DFT results

PET-OMat-S (machine-learned potential) run on CuLiTe in F-43m, no. 216 finished: lowest optical phonon at the zone centre (negative if imaginary) = 102.2 cm⁻¹